First-principles data

1. tetragonal Zr2FePtSb2 (I-42d): r2SCAN+SOC (remark: The undoped crystal's own electrons and holes change the coefficient by 10 μV/K or more up to 10¹⁸ per cm³ at 900 K, and the second set's often at heavier doping and lower temperature too. Those values hang on the gap, and on giving electrons and holes the same relaxation time. HSE06 gives these bands a gap of 1.54 eV) ratio of electrical conductivity to relaxation time at 600 K without doping 0.00018 ×10¹⁸ per Ω m s, ratio of electrical conductivity to relaxation time at 900 K without doping 0.015 ×10¹⁸ per Ω m s
2. tetragonal NdTeCl (P4/nmm): HSE ratio of electrical conductivity to relaxation time at 600 K without doping 0.00033 ×10¹⁸ per Ω m s, ratio of electrical conductivity to relaxation time at 900 K without doping 0.015 ×10¹⁸ per Ω m s